r2SCAN gives GaSiO₃ in P3̄1m (remark: with a line 77% as strong at 629 cm⁻¹) a Raman shift of the strongest line above 50 cm⁻¹ of 517 1/cm.